{"formula": "Fe3Co2Ga3", "sg": "No. 160", "xc": "r2SCAN", "net magnetization [Bohr magnetons per atom]": 1.24}
{"formula": "Fr2CuMnS4", "sg": "No. 70", "xc": "r2SCAN+rVV10", "net magnetization [Bohr magnetons per atom]": 0.25}
{"formula": "Mn2VF6", "sg": "P-31m", "xc": "r2SCAN+U", "net magnetization [Bohr magnetons per atom]": 0.78}
{"formula": "(NO2)W2F13", "sg": "P-1", "xc": "r2SCAN+rVV10", "net magnetization [Bohr magnetons per atom]": 0.00}
{"formula": "Hf3Co4Al", "sg": "No. 166", "xc": "LAK", "net magnetization [Bohr magnetons per atom]": 0.38}
{"formula": "Rb3AcF7", "sg": "Cm", "xc": "r2SCAN", "net magnetization [Bohr magnetons per atom]": 0.09}
{"formula": "orthorhombic CuFe2S3", "xc": "r2SCAN+D4", "remark": "in its own antiferromagnetic order", "net magnetization [Bohr magnetons per atom]": 0.00}
{"formula": "Cu2MnSbS4", "sg": "No. 121", "xc": "r2SCAN", "net magnetization [Bohr magnetons per atom]": 0.52}
{"formula": "Ta2V3Si", "sg": "No. 194", "xc": "PBEsol", "net magnetization [Bohr magnetons per atom]": 0.00}
{"formula": "La2ScVO6", "sg": "No. 14", "xc": "r2SCAN+U", "net magnetization [Bohr magnetons per atom]": 0.00}
{"formula": "alpha′-NaV2O5", "xc": "r2SCAN+U", "net magnetization [Bohr magnetons per atom]": 0.00}
{"formula": "Ti8NbSi2", "sg": "Pbam", "xc": "LDA", "net magnetization [Bohr magnetons per atom]": 0.00}
{"formula": "HfSe2Br2", "sg": "No. 12", "xc": "HSE06+D3", "net magnetization [Bohr magnetons per atom]": 0.00}
{"formula": "BeThN2", "sg": "No. 33", "xc": "r2SCAN", "net magnetization [Bohr magnetons per atom]": 0.00}
{"formula": "CuIn3P2Te2", "sg": "No. 35", "xc": "r2SCAN", "net magnetization [Bohr magnetons per atom]": 0.00}
{"formula": "NdTe (neodymium monotelluride)", "case": "(001)-cut slab, ~10 Å thick, outermost Nd replaced by La", "xc": "PBEsol+U", "remark": "doubtful: the run may have ended in a false, metastable or unconverged electronic or spin state", "net magnetization [Bohr magnetons per atom]": 0.69}
{"formula": "Ni5RuPt4", "sg": "No. 123", "xc": "r2SCAN", "net magnetization [Bohr magnetons per atom]": 0.37}
{"formula": "KCuPO4", "sg": "Cmce", "xc": "r2SCAN", "net magnetization [Bohr magnetons per atom]": 0.00}
{"formula": "MgB2O4", "sg": "Fdd2", "xc": "r2SCAN", "net magnetization [Bohr magnetons per atom]": 0.00}
{"formula": "Ba5Ta4O15", "sg": "No. 164", "xc": "r2SCAN", "net magnetization [Bohr magnetons per atom]": 0.00}
{"formula": "Ca2Ti2As2OCl2", "sg": "No. 139", "case": "(001) in-plane biaxial strain of -0.75%", "xc": "PBEsol", "net magnetization [Bohr magnetons per atom]": 0.00}
{"formula": "Ca2CrN2", "sg": "C2/m", "xc": "r2SCAN", "net magnetization [Bohr magnetons per atom]": 0.00}
{"formula": "Sc4ZrCu", "sg": "No. 123", "xc": "r2SCAN", "net magnetization [Bohr magnetons per atom]": 0.00}
{"formula": "Sc2Fe3Si4", "sg": "No. 14", "xc": "r2SCAN", "net magnetization [Bohr magnetons per atom]": 0.00}
{"formula": "Ca2CuAgMnO2S2", "sg": "No. 119", "xc": "PBEsol+SOC", "net magnetization [Bohr magnetons per atom]": 0.43}
{"formula": "CuSnZn2O4", "sg": "No. 25", "xc": "r2SCAN", "net magnetization [Bohr magnetons per atom]": 0.12}
{"formula": "Zn2SnSb2", "sg": "No. 63", "xc": "r2SCAN+rVV10", "net magnetization [Bohr magnetons per atom]": 0.00}
{"formula": "Fe2Ga", "sg": "No. 164", "xc": "r2SCAN", "net magnetization [Bohr magnetons per atom]": 1.66}
{"formula": "Cs3Cu2MnBr9", "sg": "No. 164", "xc": "r2SCAN+U+rVV10", "net magnetization [Bohr magnetons per atom]": 0.20}
{"formula": "Ba2Sr6RhIn", "sg": "No. 225", "xc": "r2SCAN", "net magnetization [Bohr magnetons per atom]": 0.01}
{"formula": "Au2SbAsTe2", "sg": "No. 14", "xc": "r2SCAN+rVV10", "net magnetization [Bohr magnetons per atom]": 0.00}
{"formula": "Ba2LaIr", "sg": "No. 160", "xc": "r2SCAN", "net magnetization [Bohr magnetons per atom]": 0.04}